revPBE+D3 gives α-P4S3 (#62) a cell volume V of 1192 Å³, a number of atoms in the cell of 56 and a volume per atom of 21.28 Å³.
GGA-PBE gives monoclinic ScYSi2O7 (#5) a cell volume V (22 atoms) of 274.5 Å³ and a volume per atom of 12.48 Å³.
GGA-PBEsol predicts that tetragonal Hf3AuCu2 (#123) has a cell volume V of 103.0 Å³ and a number of formula units Z of 1.
SevenNet-l3i5 (machine-learned potential) predicts that TiMn2 (P63/mmc) has a cell volume V (12 atoms) of 151.9 Å³.
GGA-PBE predicts that monoclinic ordered Sn0.125Si0.875 (#8) has a cell volume V of 353.6 Å³ and a number of atoms in the cell of 16.
r²SCAN predicts that tetragonal Ti4FeIr5 (#123) has a cell volume V of 146.4 Å³ and a number of atoms in the cell of 10.
BEEF-vdW predicts that monoclinic K3BAsP (#9) has a cell volume V (24 atoms) of 755.1 Å³ and a volume per atom of 31.46 Å³.
HSE gives monoclinic NaLiH4O2BrI (#6) a cell volume V (10 atoms) of 161.3 Å³ and a volume per atom of 16.13 Å³.
r2SCAN+rVV10 predicts that monoclinic Li3Be2I7 (#12) has a cell volume V (72 atoms) of 2210 Å³.
SevenNet-0 (machine-learned potential) predicts that tetragonal GeZr2TiO8 (#82) has a cell volume V of 262.9 Å³, a number of atoms in the cell of 24 and a volume per atom of 10.95 Å³.
r²SCAN gives rhombohedral Zr3Co8Cu (#160) a cell volume V (hexagonal axes, Z = 3) of 481.3 Å³.
r²SCAN predicts that cubic Ti3Ni20P6 (#225) has a cell volume V of 1315 Å³, a number of atoms in the cell of 116 and a volume per atom of 11.34 Å³.